CrMn2Co (Fm-3m) | PBEsol (remark: doubtful) | C12: 134.3 GPa | C44: 131.2 GPa | maximum site-projected spin moment: 2.339 μB | Voigt-Reuss-Hill Poisson ratio ν$_{VRH}$: 0.256